Compound, Symmetry, Functional, Remark, Energy of mixing from In2BiS4 and In2BiSe4 in the Imma structure [meV/atom]
Bi2In4SeS7, Cm, r2SCAN, doubtful: the cell and its end members may not have kept one structure, 1.421